First-principles data

CuScTiS4 (Imma), electrons by HSE06 + SOC → thermoelectric power (TEP) at 600 K with doping of 1e+18 per cubic centimetre -105 μV K⁻¹, thermoelectric power (TEP) at 600 K with doping of 1e+19 per cubic centimetre -272 μV K⁻¹, thermoelectric power (TEP) at 600 K with doping of 1e+20 per cubic centimetre -144 μV K⁻¹, thermoelectric power (TEP) at 600 K with doping of 1e+21 per cubic centimetre -75 μV K⁻¹
RhPdSn (Pnma), recoil-free γ-ray resonance absorption by tin-119 by r²SCAN → Sn IS vs. CaSnO3 or SnO2 1.45 mm/s, Mössbauer quadrupole splitting of tin -0.90 mm/s, Sn-site Vzz 10.8 ×10²¹ V/m², EFG asymmetry (Sn) 0.25
Sr8BiSb5 (I-4), neutral strontium vacancy (V_Sr) (site 2 of 2), 28-atom cell, from the pure elements by r²SCAN → defect formation energy 3.7 eV
U3O8(OH)2 (P-1) by r²SCAN → U 6d PDOS per atom integrated over occupied states 1.6, U 6d-band center vs. VBM (occupied states) -3.12 eV, U 5f PDOS per atom integrated over occupied states 2.5, U 5f-band center vs. VBM (occupied states) -1.75 eV, O 2p PDOS per atom integrated over occupied states 4.5, O 2p-band center vs. VBM (occupied states) -2.26 eV
TaFe2Rh (P4/mmm) by r²SCAN → mass density 12.01 g/cc, energy above the lowest-energy combination of other phases 20 meV/atom, cohesive energy of the solid 5.93 eV per atom, Fermi-level density of states 0.68 per eV per atom
Cu2ZnIn2S5 (Cm) by r²SCAN shifted to the HSE06 gap → index of refraction along b at a wavelength of 589 nm 2.65, refractive index at 589 nm for light polarized at 46° to a 2.80, index of refraction at 589 nm for light polarized 31° from the c-axis 2.83
Ti2TaNb2B6 (Cmmm) by r²SCAN → elastic modulus c44 228 GPa, elastic modulus c55 265 GPa, elastic modulus c66 215 GPa
gupeiite (triiron silicide), (111) surface, outermost layer a half layer of Fe, subsurface Fe and Si by r²SCAN → Fe magnetic moment (topmost sites, within atomic spheres) 2.85 μB
TeSe3O (P1) by HSE → calculated energy gap 1.9 eV
Pb2CdI6 (P-31m) by HSE → calculated monolayer band gap 3.33 eV
monolayer SnS2 stacked on monolayer ZnPS3 by r²SCAN+rVV10 → interlayer binding energy 12.9 meV Å⁻², interlayer spacing 3.42 angstrom, interfacial dipole shift 0.0163 eV
ScMo (P4/nmm) by r²SCAN → ħω_p 3.89 eV, rms Fermi velocity ⟨v_F²⟩^(1/2) 4.13 ×10⁵ m/s, product of resistivity and mean free path 14.1 ×10⁻¹⁶ Ω m², minimum plasma frequency 2.64 eV, ωp,max 4.39 eV, resistivity–mean free path product along the best axis 11.5 ×10⁻¹⁶ Ω m²
HZO (Pc), complex formed by an yttrium-on-zirconium substitution and a tantalum-on-hafnium substitution (Y_Zr–Ta_Hf), an ordered alloy by r²SCAN → charge-state transition level (0/+1) referenced to the VBM -0.08 eV, charge-state transition level (-1/0) referenced to the VBM 4.05 eV
NiGa14AlO24 (P1) by r²SCAN → calculated energy gap 0.5 eV
Mg2Co2In (Immm) by r²SCAN → shear modulus of elasticity 21.1 GPa, elastic modulus 58.1 GPa, transverse contraction ratio 0.37, mass density 5.52 g/cc, bulk modulus (K) 73.9 GPa, universal anisotropy index A^U 17
AgNbO(SeO3)2 (Cmcm), n-type conduction by HSE06 + SOC → maximum power factor per unit relaxation time (PF/τ) at 300 K 16 ×10¹⁰ W/(m K² s), maximum power factor per unit relaxation time (PF/τ) at 600 K 31 ×10¹⁰ W/(m K² s), maximum power factor per unit relaxation time (PF/τ) at 900 K 46 ×10¹⁰ W/(m K² s)